Calculated properties

Task: estimate the PBEsol result for Rb2ZrClI2Br3 (Fmm2).
Answer: volume of the conventional unit cell (36 atoms) 1285 Å³

Q: What does r2SCAN+rVV10 give for monoclinic MoOCl (P21/m)?
A: The cell volume V is 102.9 Å³ and the number of formula units Z is 2.

Task: estimate the r2SCAN result for hexagonal Cs2AgAuTe2 (P-6m2).
Answer: unit cell volume (Z = 1) 223.9 Å³

Task: estimate the r2SCAN result for D03 YMg3 (Fm-3m).
Answer: conventional cell volume (16 atoms) 391.0 Å³

Q: What does r2SCAN give for orthorhombic Ca2In3Sn3 (Pmmm)?
A: The unit cell volume is 209.7 Å³, the number of atoms in the cell is 8 and the volume per atom is 26.21 Å³.

Q: What does r2SCAN give for cubic BaPbO3 (Pm-3m)?
A: The volume of the conventional unit cell (Z = 1) is 79.05 Å³ and the volume per atom is 15.81 Å³.

Task: estimate the PBE+D3(BJ) result for rhombohedral ordered InSe0.5S0.5 (R3m).
Answer: volume of the conventional unit cell (hexagonal axes, 12 atoms) 332.4 Å³ and volume per atom 27.70 Å³

Q: What does PET-MAD-S 1.6 (machine-learned potential) give for tetragonal Na2Mg2PAs (P4mm)?
A: The volume of the unit cell is 131.7 Å³ and the number of formula units Z is 1.

Task: estimate the r2SCAN+SOC result for trigonal In2HfN3 (P-3m1).
Answer: conventional cell volume (Z = 1) 75.52 Å³

Q: What does r2SCAN+rVV10 give for InGaTe3 (P21/c)?
A: The cell volume V is 672.1 Å³, the number of formula units Z is 4 and the volume per atom is 33.61 Å³.

Task: estimate the r2SCAN+rVV10 result for rhombohedral TiMo2Ni (R-3m).
Answer: volume of the conventional unit cell (hexagonal axes) 175.6 Å³, number of atoms in the cell 12 and volume per atom 14.64 Å³

Task: estimate the PET-OMat-S (machine-learned potential) result for Co4PtNi2 (Cm).
Answer: unit cell volume (14 atoms) 164.9 Å³ and volume per atom 11.78 Å³

Q: What does r2SCAN+rVV10 give for hexagonal ZrTeSe (P63mc)?
A: The unit-cell volume is 173.9 Å³, the number of formula units Z is 2 and the volume per atom is 28.99 Å³.

Task: estimate the r2SCANh result for sulvanite-type Cu3NbS4.
Answer: unit cell volume 166.2 Å³, number of atoms in the cell 8 and volume per atom 20.78 Å³

Q: What does rev-vdW-DF2 give for ZrS3 (P21/m)?
A: The unit-cell volume is 165.7 Å³, the number of formula units Z is 2 and the volume per atom is 20.71 Å³.

Task: estimate the LDA result for rhombohedral GeSb2Se4 (R3m).
Answer: volume of the conventional unit cell (hexagonal axes) 511.9 Å³ and number of formula units Z 3

Q: What does r2SCAN give for tetragonal Hf2GaBi3 (P-4m2)?
A: The unit cell volume (6 atoms) is 144.5 Å³ and the volume per atom is 24.08 Å³.

Q: What does r2SCAN give for cubic Mn3Zn2N (P4132)?
A: The unit cell volume is 286.1 Å³, the number of atoms in the cell is 24 and the volume per atom is 11.92 Å³.

Task: estimate the r2SCAN+rVV10 result for Mg2CrBi (Cmmm).
Answer: conventional cell volume (160 atoms) 3499 Å³ and volume per atom 21.87 Å³

Q: What does r2SCAN give for monoclinic Bi2CrSbS6 (P21/m)?
A: The cell volume V is 460.4 Å³ and the number of atoms in the cell is 20.

Task: estimate the LDA result for tetragonal Cu2PdCo4Ni (P4/mmm).
Answer: cell volume V 86.81 Å³, number of atoms in the cell 8 and volume per atom 10.85 Å³

Q: What does SCAN+rVV10 give for monoclinic Ti4C3Sb (C2/m) (remark: doubtful: this method may have relaxed the cell to another structure than the given one)?
A: The volume of the unit cell is 199.6 Å³ and the number of formula units Z is 2.

Task: estimate the r2SCAN+SOC result for tetragonal Zr3C2 (P4/mbm).
Answer: volume of the conventional unit cell 136.3 Å³ and number of formula units Z 2

Task: estimate the r2SCAN result for monoclinic In3Sn (C2/m).
Answer: volume of the conventional unit cell (Z = 2) 212.9 Å³ and volume per atom 26.61 Å³

Q: What does PET-OMat-S (machine-learned potential) give for monoclinic ordered Ag3PTe3.5S0.5 (Pm)?
A: The unit cell volume (16 atoms) is 479.0 Å³.

Task: estimate the r2SCAN result for Pd2AgSn (Fm-3m).
Answer: cell volume 267.4 Å³ and number of atoms in the cell 16

Q: What does PBE give for Al6Sb5P (Cm)?
A: The volume of the conventional unit cell is 682.4 Å³ and the number of atoms in the cell is 24.

Q: What does r2SCAN give for orthorhombic ZrTi2Ge (Cmcm)?
A: The volume of the conventional unit cell (Z = 4) is 288.8 Å³.

Task: estimate the PBEsol result for Mo2RhAl (P4/mmm).
Answer: cell volume V 58.26 Å³ and number of atoms in the cell 4

Task: estimate the r2SCAN+rVV10 result for rhombohedral Pb26BeS27 (R3m).
Answer: unit cell volume (hexagonal axes) 4243 Å³ and number of atoms in the cell 162

Q: What does r2SCAN+D3(BJ) give for monoclinic C3H3BrN2O3 (P21/m)?
A: The unit cell volume (Z = 2) is 281.9 Å³ and the volume per atom is 11.74 Å³.

Task: estimate the PET-OMAD-S (machine-learned potential) result for cubic Ca2AgSi (Fm-3m).
Answer: cell volume (16 atoms) 364.9 Å³